Calculated properties

Task: estimate the r²SCAN result for Ca5Cu2Ga (space group I4/mcm).
Answer: optical absorption per unit volume of a small spherical particle in water between 400 and 700 nm 41 μm²/μm³ and optical absorption per unit volume of a small spherical particle in water between 700 and 1350 nm 5.7 μm²/μm³

Task: estimate the r²SCAN result for Ta3Mo5 (space group P2/m).
Answer: optical absorption per unit volume of a small spherical particle in water between 400 and 700 nm 10 μm²/μm³ and optical absorption per unit volume of a small spherical particle in water between 700 and 1350 nm 3.8 μm²/μm³

Task: estimate the r²SCAN result for ZrFeRh4Zn2 (space group P4/mmm).
Answer: optical absorption per unit volume of a small spherical particle in water between 400 and 700 nm 9.8 μm²/μm³ and optical absorption per unit volume of a small spherical particle in water between 700 and 1350 nm 3.8 μm²/μm³

Q: What does r²SCAN give for InNi8Y3 (space group R3m)?
A: The optical absorption per unit volume of a small spherical particle in water between 400 and 700 nm is 17 μm²/μm³ and the optical absorption per unit volume of a small spherical particle in water between 700 and 1350 nm is 4.4 μm²/μm³.